OFR2 predicts that TaRh₇ (Fm3̄m) has a density of states within about 0.2 eV of the Fermi level of 0.969 states/eV per atom.

PBEsol gives LaPtAu₂ (C2/c) (pressurized to 4.5 GPa) a density of states within about 0.2 eV of the Fermi level of 0.443 states/eV per atom.

PBEsol predicts that Zr₂Ta₂NbCo (C2/m) (ε_[001] = +1%, uniaxial) has a density of states within about 0.2 eV of the Fermi level of 0.790 states/eV per atom, an energy relative to the unstrained cell of 0.902 meV/atom and a uniaxial stress, positive in tension of 1.616 GPa.

LDA predicts that MnCo₅P (P4/mmm) has a density of states within about 0.2 eV of the Fermi level of 1.141 states/eV per atom, a spin polarisation near the Fermi level of 18.92 % and a largest spin moment on one atom of 0.966 μB.